With DFT (r2SCAN), we obtain for CoIr7 in Fm-3m (remark: the magnetic order is undecided) a total magnetic moment per formula unit of 3.4 μB.
With r2SCANh, we obtain for defect zincblende Si3P4 a total magnetic moment per formula unit of 0.00 μB.
Calculations on CaMn3O6 in R3 with TPSS (remark: other calculations of this phase find no net moment) yield a total magnetic moment per formula unit of 1.0 μB.
With DFT (r2SCAN), we obtain for CsCdVF6 in Imma a total magnetic moment per formula unit of 0.00 μB.
With DFT (r2SCAN), we obtain for NbNiB in Pnma a total magnetic moment per formula unit of 0.00 μB.
Calculations on TaMnNi2 in I4/mmm with BEEF-vdW yield a total magnetic moment per formula unit of 2.47 μB.
With DFT (r2SCAN), we obtain for Rb4PrBi(IO3)10 in C2 (remark: 4f moments left out) a total magnetic moment per formula unit of 0.00 μB.
Calculations on Y3BiO in Pm-3m with r2SCAN+rVV10 (remark: the magnetic order is undecided) yield a total magnetic moment per formula unit of 0.83 μB.
With r2SCAN+U, we obtain for AgPb2Zn2GaW2O12 in I41/acd a total magnetic moment per formula unit of 0.00 μB.
With r2SCAN+U, we obtain for Na2GeO3 in Cmc21 a total magnetic moment per formula unit of 0.00 μB.
With r2SCAN+U, we obtain for RbCr3O8 in C2/m a total magnetic moment per formula unit of 0.00 μB.
Calculations on Pt2GaAl3 in P-4m2 with r2SCAN+rVV10 yield a total magnetic moment per formula unit of 0.00 μB.